Calculated properties

- Y4CTe3 (Cmmm): r²SCAN+rVV10 second-order elastic constant C44 41.4 GPa, second-order elastic constant C55 71.3 GPa, second-order elastic constant C66 38.4 GPa
- K3InCl6 (P21/c): r²SCAN+rVV10 second-order elastic constant C44 12.1 GPa, second-order elastic constant C55 9.8 GPa, second-order elastic constant C66 8.8 GPa, second-order elastic constant C15 -0.8 GPa, second-order elastic constant C25 -0.6 GPa, second-order elastic constant C35 0.1 GPa
- CoVO4 (Cmcm): r²SCAN+U second-order elastic constant C44 98.1 GPa, second-order elastic constant C55 63.4 GPa, second-order elastic constant C66 66.3 GPa